Calculated properties

Within r2SCAN+U, Sr2LaMn3O9 (C2/c) is found to have an energy above hull of 3 meV/atom, a states at Fermi level of 0.009 per eV per atom, an unenhanced Sommerfeld coefficient of 0.3 mJ/(mol K²) and a density of 6.07 g/cm³. Al3BP4 (Cm, monoclinic) was studied in DFT (PBEsol), where its mean linear thermal expansion coefficient at 300 K equals 2.747 10⁻⁶/K, its mean Grüneisen parameter at 300 K equals 0.432, its heat capacity at constant pressure at 300 K equals 158.40 J/(mol K) and its entropy at 298.15 K equals 155.84 J/(mol K). the Sr-Ca-Ir compound Sr6Ca3Ir (Cmcm, orthorhombic) was studied in r2SCAN meta-GGA, where its energy above hull equals 49 meV/atom, its cohesive energy equals 2.50 eV/atom, its states at Fermi level equals 0.84 per eV per atom, its unenhanced Sommerfeld coefficient equals 19.7 mJ/(mol K²), its density equals 2.98 g/cm³ and its formation energy with spin-orbit coupling equals -0.069 eV/atom. the Sr-Ca-Zn compound Sr5CaZn4 (P4/mmm, tetragonal) was studied in r2SCAN meta-GGA, where its energy above hull equals 43 meV/atom, its cohesive energy equals 1.83 eV/atom, its states at Fermi level equals 0.77 per eV per atom, its unenhanced Sommerfeld coefficient equals 18.2 mJ/(mol K²) and its density equals 3.71 g/cm³. Within r2SCAN, quasi-harmonic to first order, at constant pressure, with the electrons' part, if any, Ni3Zn (Pm-3m) is found to have a heat capacity at constant pressure at 300 K by r2SCAN of 96.8 J/(mol K). W4Si metallic glass was studied in r2SCAN meta-GGA (remark: a learned potential made the glass), where its states at Fermi level equals 0.56 per eV per atom and its bare Sommerfeld coefficient equals 1.6 ×10⁻⁴ k_B/K per atom. NaCeRhH6 (sodium cerium rhodium hydride) (F-43m, cubic) was studied in r2SCAN meta-GGA, where its energy above hull equals 0.0 meV/atom, its cohesive energy equals 3.24 eV/atom, its states at Fermi level equals 0.29 per eV per atom, its unenhanced Sommerfeld coefficient equals 6.03 mJ/(mol K²) and its density equals 4.71 g/cm³. Within r2SCAN meta-GGA, YCo2Si2 (yttrium cobalt silicide) (I4/mmm, tetragonal) is found to have a vibrational entropy (50 K) of 4.5 J/(mol K), a vibrational entropy (100 K) of 25.0 J/(mol K), a vibrational entropy (200 K) of 74.5 J/(mol K), a vibrational entropy (298 K) of 114.5 J/(mol K), a vibrational entropy (600 K) of 195.0 J/(mol K) and a vibrational entropy (1000 K) of 257.0 J/(mol K). the Mg-Al compound MgAl8 (I4/mmm, tetragonal) was studied in r2SCAN meta-GGA, where its energy above hull equals 24 meV/atom, its cohesive energy equals 3.36 eV/atom, its states at Fermi level equals 0.35 per eV per atom, its unenhanced Sommerfeld coefficient equals 7.38 mJ/(mol K²) and its density equals 2.68 g/cm³. Within r2SCAN meta-GGA, Zr4SnN2S (P-6m2) is found to have an energy above hull of 85 meV/atom, a cohesive energy of 6.34 eV/atom, a states at Fermi level of 0.50 per eV per atom, an unenhanced Sommerfeld coefficient of 9.52 mJ/(mol K²), a density of 6.97 g/cm³ and a formation energy with spin-orbit coupling of -1.518 eV/atom. AgSiF5 (C2/c, monoclinic) was studied in r2SCAN meta-GGA, where its isochoric heat capacity (50 K) equals 35.7 J/(mol K), its isochoric heat capacity (100 K) equals 65.8 J/(mol K), its isochoric heat capacity (200 K) equals 108.5 J/(mol K), its isochoric heat capacity (298 K) equals 133.7 J/(mol K), its isochoric heat capacity (600 K) equals 161.0 J/(mol K) and its isochoric heat capacity (1000 K) equals 169.4 J/(mol K). a-Si–Y–La–O (27.9 at.% Si, 4.5 at.% Y, 2.1 at.% La and 65.6 at.% O) was studied in r2SCAN+rVV10 (remark: a learned potential made the glass), where its vibrational entropy at 300 K equals 1.88 k_B per atom and its zero-point energy equals 96.9 meV/atom.